Calculated properties

| Compound | Functional | Remark | Result |
|---|---|---|---|
| Pm-3m Ca3PN(110) on Fm-3m CaF2(110) | r2SCAN+rVV10 | - | work of interfacial separation 0.99 J/m^2; closest atomic contact across the interface 2.27 Å; interface dipole (ID) 0.33 eV |
| zirconium(10-11) on a RbTbS2(10-14) substrate | r2SCAN+rVV10 | this method failed a lab check: work of separation | work of interfacial separation 1.24 J/m^2 |
| rhombohedral copper aluminum oxide (01-12) on a titanium dioxide (100) (P42/mnm) substrate, lattice match 2 | r2SCAN+rVV10 | - | work of interfacial separation 1.33 J/m^2; closest atomic contact across the interface 1.85 Å; interface dipole (ID) -0.802 eV |
| molybdenum diselenide (0001) on a RbLaO2(0001) substrate | r2SCAN+rVV10 | - | work of interfacial separation 0.27 J/m^2; closest atomic contact across the interface 3.42 Å; interface dipole (ID) 2.52 eV |
| boron phosphide (110) on a lanthanum scandate (001) substrate, lattice match 2 | r2SCAN+rVV10 | - | work of interfacial separation 2.27 J/m^2; closest atomic contact across the interface 1.47 Å; interface dipole (ID) 3.23 eV |
| strontium molybdate (101) on a SrCaSn(101) substrate | r2SCAN+rVV10 | - | work of interfacial separation 1.21 J/m^2; closest atomic contact across the interface 2.43 Å; interface dipole (ID) -1.53 eV |
| gallium(III) selenide (010) on a copper gallium diselenide (110) substrate | r2SCAN+rVV10 | - | work of interfacial separation 1.08 J/m^2; closest atomic contact across the interface 2.41 Å; interface dipole (ID) -0.439 eV |
| SrPd5(10-10) on a calcium oxide (100) substrate | r2SCAN+rVV10 | this method failed a lab check: work of separation | work of interfacial separation 1.15 J/m^2 |
| PrCd(100) on a strontium peroxide (001) substrate | r2SCAN+rVV10 | this method failed a lab check: work of separation | work of interfacial separation 7.42 J/m^2 |
| hafnium oxide (011) (Pbca) on a tantalum pentoxide (100) substrate | r2SCAN+rVV10 | - | work of interfacial separation 2.03 J/m^2; closest atomic contact across the interface 2.04 Å; interface dipole (ID) -1.03 eV |
| Im-3m Nb(110) on R3c LiTaO3(11-20) | r2SCAN+rVV10 | this method failed a lab check: work of separation | work of interfacial separation 2.43 J/m^2 |
| Nb3Te(110) on a strontium dialuminate (001) substrate | r2SCAN+rVV10 | this method failed a lab check: work of separation | work of interfacial separation 1.91 J/m^2 |
| Pm-3m Sr3SnO(110) on Fm-3m TiN(100) | r2SCAN+rVV10 | - | work of interfacial separation 0.649 J/m^2; closest atomic contact across the interface 2.57 Å; junction contact potential -0.892 eV |
| P31c Si3N4(10-10) on I-42d CuGaSe2(110) | r2SCAN+rVV10 | - | work of interfacial separation 1.33 J/m^2; closest atomic contact across the interface 1.83 Å; interface dipole (ID) 0.107 eV |
| tin monoxide (001) on a cubic lanthanum aluminate (100) substrate | r2SCAN+rVV10 | - | work of interfacial separation 0.692 J/m^2; closest atomic contact across the interface 2.12 Å; interface dipole (ID) 1.36 eV |
| zinc(0001)/V-ended 211 MAX-structured vanadium aluminum carbide (0001) interface | r2SCAN+rVV10 | - | work of separation (WoS) 3.30 J/m^2; work of adhesion W_ad (at most 2γ_metal) 1.15 J/m^2; angle of contact 0 degrees; interface spacing 2.14 Å |
| Be(0001) on MgF2(100) (rutile structure) | r2SCAN+rVV10 | this method failed a lab check: a work of adhesion's change between two substrates | work of separation (WoS) 0.20 J/m^2; work of adhesion W_ad (at most 2γ_metal) 0.20 J/m^2; angle of contact 154 degrees |
| SiGe(110) on an Ag2BaS2(0001) substrate | r2SCAN+rVV10 | - | work of interfacial separation 1.00 J/m^2; closest atomic contact across the interface 2.21 Å |
| RbNdO2(0001) on a bismuth selenide (0001) substrate | r2SCAN+rVV10 | - | work of interfacial separation 0.36 J/m^2; closest atomic contact across the interface 3.50 Å; interface dipole (ID) -2.93 eV |
| Fm-3m BaF2(110) on F-43m CdS(110) | r2SCAN+rVV10 | - | work of interfacial separation 0.663 J/m^2; closest atomic contact across the interface 2.30 Å; interface dipole (ID) -2.03 eV |
| iron(II,III) oxide (100) on a sodium(100) substrate | r2SCAN+rVV10 | - | work of interfacial separation 1.81 J/m^2; closest atomic contact across the interface 2.19 Å; junction contact potential 2.19 eV |
| F-43m AlP(111)A on F-43m GaAs(111)B, fit 3 | r2SCAN+rVV10 | - | work of separation (WoS) 2.41 J/m^2; minimum atom–atom separation across the interface 2.42 Å |
| AuSn(10-10) on an orthorhombic perovskite barium titanate (100) substrate | r2SCAN+rVV10 | this method failed a lab check: work of separation | work of interfacial separation 0.76 J/m^2 |
| potassium sulfate (010) on a barium stannate (110) substrate | r2SCAN+rVV10 | - | work of interfacial separation 1.05 J/m^2; closest atomic contact across the interface 2.31 Å; interface dipole (ID) -0.851 eV |